r2SCAN run on orthorhombic La₅Ir₂Sn₂ (space group Cmce, No. 64) finished: unit cell volume (36 atoms) = 1072 Å³
rev-vdW-DF2 run on CdIn2F4 (space group I4/mmm) finished: unit cell volume (Z = 2) = 241.1 Å³, volume per atom = 17.22 Å³
r2SCAN run on monoclinic MgCd₃S₂TeSe (space group Pm, No. 6) finished: unit cell volume = 223.5 Å³, number of formula units Z = 1, volume per atom = 27.94 Å³
PBE run on RbSbF6 (space group R-3) finished: unit cell volume (hexagonal axes) = 443.3 Å³, number of formula units Z = 3
r2SCAN run on δ-CsPbI3 (space group Pnma) finished: unit cell volume = 933.6 Å³, number of formula units Z = 4, volume per atom = 46.68 Å³
optB88-vdW run on hexagonal Hf₄Al₃ (space group P6/mmm, No. 191) finished: unit cell volume (Z = 1) = 133.6 Å³, volume per atom = 19.09 Å³
r2SCAN+U run on rhombohedral CuBe₂AlO₄ (space group R3̄m, No. 166) finished: unit cell volume (hexagonal axes, Z = 3) = 199.2 Å³
r2SCAN run on rhombohedral Ba₃SrY₂Sb₂O₁₂ (space group R3, No. 146) finished: unit cell volume (hexagonal axes) = 886.8 Å³, number of atoms in the cell = 60
vdW-DF3-opt2 run on tetragonal ScPt₂Cu (space group P4/mmm, No. 123) finished: unit cell volume (Z = 1) = 59.94 Å³
PET-OMAD-S (machine-learned potential) run on rhombohedral TaZrCN (space group R3m, No. 160) finished: unit cell volume (hexagonal axes, 12 atoms) = 137.0 Å³, volume per atom = 11.42 Å³
r2SCAN run on hexagonal LiHgC₁₂ (space group P6/mmm, No. 191) finished: unit cell volume (14 atoms) = 168.1 Å³
r2SCAN+U run on tetragonal CuHgNiF₆ (space group P4₂nm, No. 102) finished: unit cell volume = 230.6 Å³, number of formula units Z = 2, volume per atom = 12.81 Å³